First-principles data

Calculations on SrTaON2 (C2/m) with DFT (r2SCAN) yield a V/N of 15.9 Å3/atom.
With r2SCAN+rVV10, we obtain for Rb3Sc2US6 (C2/m) a V/N of 25.6 Å3/atom.